With DFT-r2SCAN, we obtain for ZnAu8Mg2 (Immm) an optical reflectivity R at 450 nm of 64 %, an optical reflectivity R at 550 nm of 75 %, an optical reflectivity R at 633 nm of 83 % and an optical reflectivity R at 650 nm of 84 %.
With DFT-r2SCAN, we obtain for NiZr2Mg (P4mm) an optical reflectivity R at 450 nm of 58 %, an optical reflectivity R at 550 nm of 58 %, an optical reflectivity R at 633 nm of 62 % and an optical reflectivity R at 650 nm of 62 %.
Calculations on ZnPt2CaSr (Imm2) with DFT-r2SCAN yield an optical reflectivity R at 450 nm of 41 %, an optical reflectivity R at 550 nm of 43 %, an optical reflectivity R at 633 nm of 43 % and an optical reflectivity R at 650 nm of 45 %.
With DFT-r2SCAN, we obtain for CuV2Se4 (Fd-3m) an optical reflectivity R at 450 nm of 32 %, an optical reflectivity R at 550 nm of 29 %, an optical reflectivity R at 633 nm of 27 % and an optical reflectivity R at 650 nm of 27 %.